Simulation summary

With GGA-PBEsol, we obtain for Cr4Ta2Si5 (space group Ibam) a hardening of the highest Raman-active phonon for 1% linear compression of 24.0 cm^-1.